First-principles data

compound	symmetry	system	theory	result
W2Ni3Pt4	C2/m	-	DFT (r2SCAN)	stiffness coefficient c46 13.5 GPa
Ba6Mg5In	Immm	-	DFT (r2SCAN)	EFG tensor eigenvalue V_zz for In -1.65 ×10²¹ V/m²; electric field gradient asymmetry η at the indium nucleus 0.88; magnitude of the In quadrupole coupling constant 30.8 MHz; highest pure quadrupole resonance frequency of indium 4.80 MHz
Nb2MoN3	P-6m2	O-for-N substitution (ON) (site 2 of 3), substitution level 1/24	DFT (r2SCAN)	DOS near E_F (about ±0.4 eV) 0.434 states/eV per atom
KOsONBr5	P-1	Os-189 Moessbauer spectrometry	r2SCAN+rVV10	Os isomer shift relative to a ¹⁸⁹Ir source 0.24 mm/s
HfSn2	Cmcm	-	DFT (LDA)	DOS near E_F (about ±0.2 eV) 0.382 states/eV per atom
WNbSi4	P4/nmm	-	DFT (PBEsol)	elastic tensor component C33 475.5 GPa; elastic tensor component C44 206.0 GPa; VRH Poisson's ratio 0.181; longitudinal sound velocity v_l (polycrystalline) 7.454 km/s; polycrystalline transverse sound velocity 4.654 km/s; elastic Debye temperature θ_D 635.1 K
C6Br4O6Ru2	C2/m	at 0.5 GPa	PET-OMat-S+D3(BJ) (machine-learned potential)	softest optical mode frequency at q = 0 (negative if unstable) 32.14 1/cm
HfB12	Fm-3m	dilute Ca solute on Hf's site	DFT (r2SCAN)	solution energy referenced to the solute chemical potential at saturation 0.39 eV; ΔV 4.6 Å³ per solute atom